Computed values

band alignment in G0W0 (on r2SCAN's bands) run on K4Bi2O5 (space group P-1), (01-1) surface finished: surface ionisation energy by G0W0 = 5.03 eV, surface electron affinity by G0W0 = 0.48 eV, margin for making hydrogen at pH 7 by G0W0 = 3.55 eV, margin for making oxygen at pH 7 by G0W0 = -0.22 eV, limiting margin for splitting neutral water by G0W0 at the most stable face = -0.22 eV